DFT results

* PuOBr [P4/nmm]: r2SCAN meta-GGA magnetic moment per atom 0.0 μ_B/atom
* CoNi5Pt2 [C2/m]: r2SCAN meta-GGA magnetic moment per atom 0.8 μ_B/atom
* Cs2TlGaTe4 [C2]: r2SCAN meta-GGA magnetic moment per atom 0.0 μ_B/atom
* Cs3K3MnBr8 [R-3m]: r2SCAN+U+rVV10 magnetic moment per atom 0.3 μ_B/atom
* LiSr3NH4 [I4/mcm]: r2SCAN meta-GGA magnetic moment per atom 0.0 μ_B/atom
* Ag2FeSnS4 [Fmm2]: HSEsol magnetic moment per atom 0.0 μ_B/atom
* NbMnSn4 [P6222]: r2SCAN meta-GGA magnetic moment per atom 0.6 μ_B/atom
* RuB26N27 [Cm]: r2SCAN+rVV10 (remark: the magnetic order is undecided) magnetic moment per atom 0.0 μ_B/atom
* Hg2Ru2O7 pyrochlore: r2SCAN meta-GGA magnetic moment per atom 0.0 μ_B/atom
* CoCrO3 [R-3]: r2SCAN+U magnetic moment per atom 0.0 μ_B/atom
* Nb3Co2Ga3 [P-62m]: HSE06 hybrid DFT magnetic moment per atom 0.3 μ_B/atom
* Zr5Pd6Sn6Sb3 [P2221]: DFT (PBEsol) magnetic moment per atom 0.0 μ_B/atom